Q: What does DFT-r2SCAN give for Li4Pd2TlGe (space group P-4m2, #115)?
A: The energy above hull is 0.0 meV/atom, the cohesive energy is 3.03 eV/atom, the states at Fermi level is 0.34 per eV per atom, the unenhanced Sommerfeld coefficient is 6.40 mJ/(mol K²), the density is 7.12 g/cm³ and the formation energy with spin-orbit coupling is -0.482 eV/atom.

Task: estimate the DFT-r2SCAN result for In3Ga2Sn4 (space group C2/c, #15).
Answer: energy above hull 101 meV/atom, cohesive energy 2.78 eV/atom, states at Fermi level 0.36 per eV per atom, unenhanced Sommerfeld coefficient 7.65 mJ/(mol K²), density 6.68 g/cm³ and formation energy with spin-orbit coupling 0.102 eV/atom